- tetragonal IrGa3 (100) (space group P42/mnm), 2 Ga termination above 2 Ga and Ir and, on the other side, 2 Ga termination above Ir: r²SCAN average surface energy of the two slab faces 1.02 J/m2, isotropic part of the mean tensile surface stress 0.8 N/m
- CsCl-type HoRh(110) on top of rhombohedral KErS2(10-14): r2SCAN+rVV10 shortest interatomic distance across the interface 2.42 angstrom, interface dipole potential 1.32 eV
- RbNa9Pt14Cu5Au (space group C2/m): r²SCAN bulk modulus B0 111 GPa
- orthorhombic Co2WSi6 (space group C222): r²SCAN (remark: without LO-TO splitting) highest-frequency Γ mode without LO–TO splitting 449 cm^-1
- tetragonal Ti2TaNbGe2 (space group P-4m2): r²SCAN heat of formation -0.5 eV/atom
- rhombohedral MgCdTi2O6 (space group R3): r²SCAN volume 11 Å³/atom
- orthorhombic RaCuCmSe3 (space group Cmcm): r2SCAN+rVV10 net magnetic moment 0.00 μB per formula unit
- amorphous HfON (38.4 at.% Hf, 31.4 at.% O and 30.2 at.% N): r2SCAN+rVV10 (remark: a learned potential made the glass) mass density ρm 10.1 g/cm3